DFT results

[DFT-r2SCAN] Ho0.7Si0.3O1.41N0.16 deposited on GaN (remark: a learned potential made the glass): insulator mass density ρ = 6.87 g/cm^3, insulator ε_∞ = 3.48
[DFT-r2SCAN] Al0.7Ti0.3O1.2N0.3 deposited on GaN (remark: a learned potential made the glass): insulator mass density ρ = 3.108 g/cm^3, insulator ε_∞ = 3.732
[DFT-r2SCAN] Zr0.6Zn0.4O1.6 deposited on Si (remark: a learned potential made the glass; this method failed its lab check): insulator mass density ρ = 5.439 g/cm^3, insulator ε_∞ = 4.397
[DFT-r2SCAN] amorphous Er0.6Al0.4O1.5 on 4H-SiC (remark: a learned potential made the glass): insulator mass density ρ = 6.628 g/cm^3, insulator ε_∞ = 3.307
[DFT-r2SCAN] Zn0.7Hf0.3O1.3 deposited on 4H-SiC (remark: a learned potential made the glass): insulator mass density ρ = 6.991 g/cm^3, insulator ε_∞ = 4.045
[DFT-r2SCAN] La2Sr2O5 deposited on GaN (remark: a learned potential made the glass): insulator mass density ρ = 4.973 g/cm^3, insulator ε_∞ = 3.597